{"formula": "Bi2CoPd3O8", "sg": "P-1, triclinic", "xc": "r2SCAN+U", "reflectance (450 nm) [%]": 31, "reflectance (550 nm) [%]": 28, "reflectance (633 nm) [%]": 27, "reflectance (650 nm) [%]": 27}
{"formula": "Sc3IrGa2", "sg": "P4/mmm, tetragonal", "xc": "r2SCAN meta-GGA", "reflectance (450 nm) [%]": 53, "reflectance (550 nm) [%]": 56, "reflectance (633 nm) [%]": 58, "reflectance (650 nm) [%]": 58}
{"formula": "Zr3Cu4Al2", "sg": "C2/m, monoclinic", "xc": "r2SCAN meta-GGA", "reflectance (450 nm) [%]": 45, "reflectance (550 nm) [%]": 47, "reflectance (633 nm) [%]": 53, "reflectance (650 nm) [%]": 53}
{"formula": "Sr2CaAg3Sn4", "sg": "P-4m2, tetragonal", "xc": "r2SCAN meta-GGA", "reflectance (450 nm) [%]": 48, "reflectance (550 nm) [%]": 51, "reflectance (633 nm) [%]": 56, "reflectance (650 nm) [%]": 58}
{"formula": "Y2MnCoSi2", "sg": "P-4m2", "xc": "r2SCAN meta-GGA", "reflectance (450 nm) [%]": 39, "reflectance (550 nm) [%]": 46, "reflectance (633 nm) [%]": 48, "reflectance (650 nm) [%]": 49}
{"formula": "Y2IrCu", "sg": "P21/m, monoclinic", "xc": "r2SCAN meta-GGA", "reflectance (450 nm) [%]": 53, "reflectance (550 nm) [%]": 50, "reflectance (633 nm) [%]": 49, "reflectance (650 nm) [%]": 50}
{"formula": "beta-NiZn", "sg": "Pm-3m, cubic", "xc": "r2SCAN meta-GGA", "reflectance (450 nm) [%]": 44, "reflectance (550 nm) [%]": 58, "reflectance (633 nm) [%]": 61, "reflectance (650 nm) [%]": 61}
{"formula": "HfTaCu2Ge4", "sg": "P4mm", "xc": "r2SCAN meta-GGA", "reflectance (450 nm) [%]": 52, "reflectance (550 nm) [%]": 56, "reflectance (633 nm) [%]": 59, "reflectance (650 nm) [%]": 59}
{"formula": "Ca2ScHfBi4", "sg": "P2/m, monoclinic", "xc": "r2SCAN+rVV10", "reflectance (450 nm) [%]": 32, "reflectance (550 nm) [%]": 35, "reflectance (633 nm) [%]": 42, "reflectance (650 nm) [%]": 44}
{"formula": "Cu4InGe", "sg": "F-43m", "xc": "r2SCAN meta-GGA", "reflectance (450 nm) [%]": 71, "reflectance (550 nm) [%]": 67, "reflectance (633 nm) [%]": 73, "reflectance (650 nm) [%]": 73}
{"formula": "FeNi9Si2", "sg": "P4/mmm, tetragonal", "xc": "r2SCAN meta-GGA", "reflectance (450 nm) [%]": 63, "reflectance (550 nm) [%]": 68, "reflectance (633 nm) [%]": 69, "reflectance (650 nm) [%]": 69}
{"formula": "Cu2Ag2Au5", "sg": "C2/m", "xc": "r2SCAN meta-GGA", "reflectance (450 nm) [%]": 52, "reflectance (550 nm) [%]": 66, "reflectance (633 nm) [%]": 75, "reflectance (650 nm) [%]": 78}
{"formula": "Nd3Se4", "sg": "I-43d", "xc": "r2SCAN+rVV10", "reflectance (450 nm) [%]": 31, "reflectance (550 nm) [%]": 20, "reflectance (633 nm) [%]": 19, "reflectance (650 nm) [%]": 19}
{"formula": "Rh2Zn2Al7", "sg": "C2/m, monoclinic", "xc": "r2SCAN meta-GGA", "reflectance (450 nm) [%]": 62, "reflectance (550 nm) [%]": 61, "reflectance (633 nm) [%]": 61, "reflectance (650 nm) [%]": 61}
{"formula": "ZrIrPtIn", "sg": "I-4m2, tetragonal", "xc": "r2SCAN meta-GGA", "reflectance (450 nm) [%]": 55, "reflectance (550 nm) [%]": 55, "reflectance (633 nm) [%]": 55, "reflectance (650 nm) [%]": 55}
{"formula": "Mg6In5Sn", "sg": "Cmmm, orthorhombic", "xc": "r2SCAN meta-GGA", "reflectance (450 nm) [%]": 81, "reflectance (550 nm) [%]": 83, "reflectance (633 nm) [%]": 79, "reflectance (650 nm) [%]": 78}